Simulation summary

Task: estimate the LAK result for Ga₃AsSb₂ in I4̄m2 (biaxially strained by -3% in the (001) plane) (remark: doubtful).
Answer: energy relative to the unstrained cell 14.57 meV/atom

Q: What does PBEsol give for rorisite (CaFCl) in P4/nmm (+1.5% biaxial strain in the (001) plane)?
A: The energy relative to the unstrained cell is 1.615 meV/atom and the mean in-plane stress, positive in tension is 1.181 GPa.

Task: estimate the CHGNet 0.3.0 (machine-learned potential) result for NaRb₃H₄ in Pmmm (-0.5% axial strain in the [010] direction).
Answer: energy relative to the unstrained cell 0.062 meV/atom and uniaxial stress, positive in tension -0.179 GPa

Task: estimate the PBE result for Mg₂TlInH₆ in P4/mmm (biaxially strained by +2.4% in the (100) plane).
Answer: energy relative to the unstrained cell 2.853 meV/atom and mean in-plane stress, positive in tension 1.549 GPa

Task: estimate the GFN1-xTB (tight binding) result for α-elemental tin in Fd3̄m (biaxially strained by -1.2% in the (111) plane).
Answer: energy relative to the unstrained cell 2.969 meV/atom and mean in-plane stress, positive in tension -1.195 GPa

Task: estimate the PET-OMAD-S (machine-learned potential) result for Sn₃Si₇ in R3m (biaxially strained by -1% in the (0001) plane).
Answer: energy relative to the unstrained cell 2.087 meV/atom and mean in-plane stress, positive in tension -1.409 GPa

Q: What does rev-vdW-DF2 give for Si₂CSn in Fmm2 (+2% axial strain in the [001] direction)?
A: The energy relative to the unstrained cell is 3.545 meV/atom and the uniaxial stress, positive in tension is 2.972 GPa.

Q: What does LDA give for wurtzite gallium mononitride (-2.25% equibiaxial strain in (0001), other strain components zero)?
A: The energy relative to the unstrained cell is 18.23 meV/atom and the mean in-plane stress, positive in tension is -12.27 GPa.

Task: estimate the PET-OMat-S (machine-learned potential) result for wurtzite CdSe in P63mc (-1% biaxial strain in the (0001) plane).
Answer: energy relative to the unstrained cell 1.514 meV/atom and mean in-plane stress, positive in tension -0.813 GPa

Q: What does GFN1-xTB (tight binding) give for bcc columbium (biaxially strained by -0.75% in the (001) plane)?
A: The energy relative to the unstrained cell is 0.592 meV/atom and the mean in-plane stress, positive in tension is -0.974 GPa.

Q: What does WC give for L12 MgAg₃ in Pm3̄m (biaxially strained by -0.8% in the (001) plane) (remark: doubtful)?
A: The energy relative to the unstrained cell is 0.206 meV/atom.

Task: estimate the PET-OMat-S (machine-learned potential) result for Zr₄Co₇Ge₆ in Im3̄m (biaxially strained by +1.6% in the (001) plane).
Answer: energy relative to the unstrained cell 6.578 meV/atom and mean in-plane stress, positive in tension 4.468 GPa

Q: What does LDA give for CuInPI in I212121 (+3% biaxial strain in the (100) plane, other dimensions held)?
A: The energy relative to the unstrained cell is 15.06 meV/atom and the mean in-plane stress, positive in tension is 2.886 GPa.

Task: estimate the PBEsol result for hexagonal zinc(II) sulfide (+2.4% strain along [0001], no Poisson relaxation).
Answer: energy relative to the unstrained cell 4.077 meV/atom and uniaxial stress, positive in tension 3.458 GPa

Q: What does rigid-ion Morse (force field) give for MgZnO₂ in P3m1 (biaxially strained by -2% in the (0001) plane)?
A: The energy relative to the unstrained cell is 5.012 meV/atom and the mean in-plane stress, positive in tension is -3.559 GPa.

Task: estimate the SevenNet-0 (machine-learned potential) result for Pd₃Ni₃GeSi₂ in P6̄ (-3% equibiaxial strain in (0001), other strain components zero).
Answer: energy relative to the unstrained cell 30.28 meV/atom and mean in-plane stress, positive in tension -13.32 GPa

Task: estimate the Stillinger-Weber (force field) result for zinc-blende ZnSe in F-43m (-1.6% biaxial strain in the (001) plane).
Answer: energy relative to the unstrained cell 3.328 meV/atom and mean in-plane stress, positive in tension -1.483 GPa

Task: estimate the PET-MAD-S 1.6 (machine-learned potential) result for rutile-type ruthenium oxide (biaxially strained by -3% in the (001) plane).
Answer: energy relative to the unstrained cell 25.05 meV/atom and mean in-plane stress, positive in tension -13.45 GPa

Task: estimate the PET-OMAD-S (machine-learned potential) result for NaTaN₂ in R3̄m (-2.4% equibiaxial strain in (112̄0), other strain components zero).
Answer: energy relative to the unstrained cell 15.10 meV/atom and mean in-plane stress, positive in tension -8.919 GPa

Task: estimate the PBE result for Mg3ZnO4 in P4/mmm (-2.4% uniaxial strain along [001]).
Answer: energy relative to the unstrained cell 3.999 meV/atom and uniaxial stress, positive in tension -5.516 GPa

Q: What does r²SCAN+SOC give for WC-type zirconium monotelluride (+2.4% axial strain in the [0001] direction)?
A: The energy relative to the unstrained cell is 5.421 meV/atom and the uniaxial stress, positive in tension is 3.077 GPa.

Q: What does PBEsol give for rhombohedral potassium metaniobate in R3m (+0.5% axial strain in the [0001] direction)?
A: The energy relative to the unstrained cell is 0.155 meV/atom and the uniaxial stress, positive in tension is 1.029 GPa.

Q: What does PET-OMAD-S (machine-learned potential) give for WMo₃N₄ in C2/m (+2.25% [100]/[010] shear strain)?
A: The energy relative to the unstrained cell is 3.947 meV/atom and the shear stress is 6.128 GPa.

Task: estimate the PBE+D4 result for Ca₃NSb in Pm3̄m (biaxially strained by -1% in the (111) plane).
Answer: energy relative to the unstrained cell 2.085 meV/atom and mean in-plane stress, positive in tension -1.497 GPa

Q: What does PET-OMAD-S+D3(BJ) (machine-learned potential) give for monoclinic GaAlO₃ in C2/m (+4.5% [001]/[010] shear strain)?
A: The energy relative to the unstrained cell is 3.758 meV/atom and the shear stress is 2.704 GPa.

Task: estimate the SevenNet-0+D3(BJ) (machine-learned potential) result for c-boron nitride (biaxially strained by -1.5% in the (001) plane).
Answer: energy relative to the unstrained cell 5.058 meV/atom and mean in-plane stress, positive in tension -9.432 GPa

Task: estimate the MACE-MPA-0 (machine-learned potential) result for cubic boron monoarsenide (+1.6% axial strain in the [001] direction).
Answer: energy relative to the unstrained cell 1.655 meV/atom and uniaxial stress, positive in tension 2.424 GPa

Q: What does revPBE give for MgAgAs-type hafnium nickel stannide (biaxially strained by +2.4% in the (001) plane)?
A: The energy relative to the unstrained cell is 18.47 meV/atom and the mean in-plane stress, positive in tension is 5.721 GPa.

Task: estimate the PET-OMat-S (machine-learned potential) result for Al2BP3 in P3m1 (-2.4% biaxial strain in the (0001) plane).
Answer: energy relative to the unstrained cell 12.39 meV/atom and mean in-plane stress, positive in tension -4.770 GPa

Q: What does PET-OMat-S+D3(BJ) (machine-learned potential) give for HfSnS₄ in P3̄m1 (biaxially strained by +1.2% in the (0001) plane)?
A: The energy relative to the unstrained cell is 3.370 meV/atom and the mean in-plane stress, positive in tension is 1.956 GPa.

Q: What does PET-OMAD-S (machine-learned potential) give for wurtzite AlN in P63mc (+1.2% biaxial strain in the (0001) plane)?
A: The energy relative to the unstrained cell is 4.048 meV/atom and the mean in-plane stress, positive in tension is 5.014 GPa.

Q: What does LDA give for fluorite CdF2 in Fm-3m (-0.8% biaxial strain in the (001) plane)?
A: The energy relative to the unstrained cell is 1.311 meV/atom and the mean in-plane stress, positive in tension is -1.734 GPa.